DFT results

With LDA, we obtain for B3 beryllium sulfide a calculated smallest direct gap of 5.628 eV.

Calculations on B₂AsSb (space group P4̄m2) (+3.6% equibiaxial strain in (001)) with PW91 yield a calculated smallest direct gap of 0.456 eV.

Calculations on KLiTe (space group P4/nmm) with HSE06 yield a calculated smallest direct gap of 3.031 eV.

Calculations on rock salt scandium nitride (space group Fm3̄m) with r2SCAN yield a calculated smallest direct gap of 1.301 eV. In the lab, it shows a smallest direct gap of 2.1 eV (rock-salt).

Calculations on antifluorite lithium telluride with GW (G0W0@LDA) yield a calculated smallest direct gap of 4.552 eV.

Calculations on PbGe₃Si₂N₈ (space group Pm) with PBEsol yield a calculated smallest direct gap of 1.195 eV.

With HSEsol, we obtain for ZnSe (zinc selenide) (-2% equibiaxial strain in (111)) a calculated smallest direct gap of 2.399 eV. In experiments on unstrained ZnSe (F-43m), the band gap is 2.7 eV (bulk).

Calculations on PbTiO3 (space group P4mm) (+0.75% biaxial strain in the (001) plane) with GW (G0W0@PBEsol) yield a calculated smallest direct gap of 3.801 eV.